Simulation summary

crystal  space group  case  method  result
lithium strontium iron nitride LiSr2Fe2N3  #15  (010) facet, terminated by 2 Sr, with N beneath  r2SCAN  outward shift δz of outer Sr atoms with respect to mid-slab -0.14 Å
Sr2MnReO6 double perovskite  -  (010) facet, O-terminated, with O beneath  r2SCAN  outward shift δz of outer O atoms with respect to mid-slab -0.26 Å
intermetallic BaAu2  #191  (10-10) facet, Au-terminated, with Ba beneath  r2SCAN  outward shift δz of outer Au atoms with respect to mid-slab -0.10 Å
β-Nb2C  #162  (10-11) facet, Nb-terminated, with Nb and C beneath  r2SCAN  outward shift δz of outer Nb atoms with respect to mid-slab -0.21 Å